Computed values

r2SCAN+DMFT at 600 K predicts that KMn₂AsTe (I4mm, #107) (double counting: following, kelvin: 600) has a percentage of magnetic-ion-derived states at the poorer edge of the DMFT gap Eg, reported as 0 if Eg is zero or set by a wide band of 24 %.
r2SCAN+DMFT at 600 K with a fixed double counting gives Co3Ni4Cu (R-3m) (double counting: fixed, bands: r2scan, kelvin: 600) a percentage of magnetic-ion-derived states at the poorer edge of the DMFT gap Eg, reported as 0 if Eg is zero or set by a wide band of 0.00 %.
r2SCAN+DMFT at 600 K gives BeMn₂F₆ (C2/c, #15) a percentage of magnetic-ion-derived states at the poorer edge of the DMFT gap Eg, reported as 0 if Eg is zero or set by a wide band of 0.00 %.
PBEsol+DMFT at 600 K with U = 2.9 eV, J = 0.48 eV and a fixed double counting gives Ta₃S₂ (I4/mmm, #139) (u: 2.9, j: 0.48, double counting: fixed, bands: pbesol, kelvin: 600) a percentage of magnetic-ion-derived states at the poorer edge of the DMFT gap Eg, reported as 0 if Eg is zero or set by a wide band of 0.00 %.
PBEsol+DMFT at 600 K with a fixed double counting predicts that TiNb₄Te₈ (P6₃/mmc, #194) (double counting: fixed, kelvin: 600) has a percentage of magnetic-ion-derived states at the poorer edge of the DMFT gap Eg, reported as 0 if Eg is zero or set by a wide band of 0.00 %.
r2SCAN+DMFT at 600 K gives LaCuO₃ (R3̄c, #167) (double counting: following, kelvin: 600) a percentage of magnetic-ion-derived states at the poorer edge of the DMFT gap Eg, reported as 0 if Eg is zero or set by a wide band of 0.00 %.
PBEsol+DMFT at 600 K predicts that MgMnO2 (R-3m) (double counting: following, bands: pbesol, kelvin: 600) has a percentage of magnetic-ion-derived states at the poorer edge of the DMFT gap Eg, reported as 0 if Eg is zero or set by a wide band of 0.00 %.
PBEsol+DMFT at 600 K with a fixed double counting gives Ti₅Co₂ZnC₅ (P4/mmm, #123) (double counting: fixed, bands: pbesol, kelvin: 600) a percentage of magnetic-ion-derived states at the poorer edge of the DMFT gap Eg, reported as 0 if Eg is zero or set by a wide band of 0.00 %.
r2SCAN+DMFT at 600 K gives Sr2GaCrPO3 (P4/nmm) (double counting: following, bands: r2scan, kelvin: 600) a percentage of magnetic-ion-derived states at the poorer edge of the DMFT gap Eg, reported as 0 if Eg is zero or set by a wide band of 0.00 %.
PBEsol+DMFT at 600 K with a fixed double counting predicts that MnRu₃Si₄ (R3, #146) has a percentage of magnetic-ion-derived states at the poorer edge of the DMFT gap Eg, reported as 0 if Eg is zero or set by a wide band of 0.00 %.
r2SCAN+DMFT at 600 K gives hollandite-type KCr₄O₈ (double counting: following, bands: r2scan, kelvin: 600) a percentage of magnetic-ion-derived states at the poorer edge of the DMFT gap Eg, reported as 0 if Eg is zero or set by a wide band of 0.00 %.
r2SCAN+DMFT at 600 K with J = 0.1 eV and a fixed double counting predicts that Sr₂NiPd₆ (R3̄m, #166) (j: 0.1, double counting: fixed, bands: r2scan, kelvin: 600) has a percentage of magnetic-ion-derived states at the poorer edge of the DMFT gap Eg, reported as 0 if Eg is zero or set by a wide band of 0.00 %.